{"formula": "stannite Cu2HgGeS4", "sg": "I-42m", "case": "-0.75% uniaxial strain along [110]", "xc": "DFT-PBEsol", "remark": "doubtful: the gap is so narrow that the bands may be crossed or inverted", "computed minimum direct band gap [eV]": 0.031, "measured": "unstrained Cu2HgGeS4 (high-temperature orthorhombic, Pmn21): band gap 1.6 eV"}